Formula  Space group  Functional  Conventional cell volume (hexagonal axes) [Å³]  Number of formula units Z
In₅Al₃P₄Sb₄  #160  PBEsol  1333  3